Compound; Symmetry; Case; Theory; Remark; Result
amorphous Si0.61Li0.25B0.14O1.555; -; -; r2SCAN+rVV10; a learned potential made the glass; "Cahill-Pohl minimum thermal conductivity at 300 K 1.1 W/(m K); Cahill-Pohl minimum thermal conductivity at high temperature 1.3 W/(m K); longitudinal speed of sound 5.59 km/s; transverse speed of sound 3.41 km/s"
FeSbO2F2; C2/c, No. 15; -; r2SCAN+U; -; "electron density of states mass 7.4 m_e; effective density of conduction states at 300 K 5.1e+20 per cm³; distance to the next conduction band of its spin 0.00 eV; hole mass 1.8 m_e; hole density of states mass 3.7 m_e; effective density of valence states at 300 K 1.8e+20 per cm³"
InAs/In0.125Al0.4375Ga0.4375Sb heterojunction on Al0.125Ga0.875Sb(001); -; -; HSE06 + SOC; -; "electron barrier from the first layer into the second 1.288 eV; hole barrier from the first layer into the second -0.462 eV; calculated first layer's gap 0.251 eV; calculated second layer's gap 1.077 eV"
Sr2Pd6As5; I4/mmm, No. 139; -; r2SCAN meta-GGA; -; "wavelength (dip in reflectance) 740 nm; reflectance (dip in reflectance) 47 %"
Ba3Sc2O5Br2; I4/mmm; -; r2SCAN+rVV10; -; "energy above hull 0.0 meV/atom; cohesive energy 6.01 eV/atom; density 5.43 g/cm³"
C8H8N2Br2; C2/m, No. 12; -; r2SCAN+rVV10; -; "electron mass (at 3° from c) 0.53 m_e; electron mass (at 3° from the normal to the bc plane) 5.8 m_e; electron mass (along b) 10 m_e"
Li3TcH7; P1; -; r2SCAN meta-GGA; -; "energy above hull 78 meV/atom; cohesive energy 2.74 eV/atom; density 2.38 g/cm³"
Rb2LiSrCl5; Cmc21, No. 36; -; r2SCAN+rVV10 shifted to the HSE06 gap; -; "refractive index at 589 nm (along a) 1.63; refractive index at 589 nm (along b) 1.63; refractive index at 589 nm (along c) 1.62"
Rb3ReO5; P2/c, No. 13; -; r2SCAN0; -; "calculated least direct gap 5.40 eV; density 4.45 g/cm³"
Na2LiSbS4; I-4, No. 82; using the Na2LiSbSe4 cell parameters; r2SCAN meta-GGA; doubtful: it relaxed to a cell whose proportions differ from the given one's by over 8%; electron effective mass 0.50 electron masses
Cd4BeTe5; I-4, No. 82; 300 K; r2SCAN+rVV10; -; "frequency below which heat is carried (50%) 21 cm-1; frequency below which heat is carried (90%) 50 cm-1"
Mg4Mn4Sn3Ge; I4mm; -; DFT-LDA; -; "density of states within about 0.4 eV of the Fermi level 0.752 states/eV per atom; spin polarisation near the Fermi level -24.30 %; largest spin moment on one atom 3.314 μB"
Sr6Ag3AlSn2; C2, No. 5; uniaxial [001] strain of -1%; SevenNet-0 (machine-learned potential); -; volume 34.3 Å³ per atom
Ba5MgZn4; P4/mmm, No. 123; -; r2SCAN meta-GGA; -; "mean Bader basin volume (Ba) 32.3 Å³; mean Bader basin volume (Mg) 43.5 Å³; mean Bader basin volume (Zn) 37.2 Å³"
Sr2AgAu3Ga4; P-4m2, No. 115; -; r2SCAN meta-GGA; -; "plasma frequency 4.96 eV; rms Fermi velocity 6.90 ×10⁵ m/s; resistivity times mean free path 14.2 ×10⁻¹⁶ Ω m²; lowest plasma frequency 3.23 eV; highest plasma frequency 5.62 eV; resistivity times mean free path along best axis 10.9 ×10⁻¹⁶ Ω m²"
CaMgS2; R-3m; electrons; HSE06 + SOC; -; "Seebeck coefficient at 300 K (doping 1e+18 per cm³) -501 μV/K; Seebeck coefficient at 300 K (doping 1e+19 per cm³) -305 μV/K; Seebeck coefficient at 300 K (doping 1e+20 per cm³) -128 μV/K; Seebeck coefficient at 300 K (doping 1e+21 per cm³) -33 μV/K"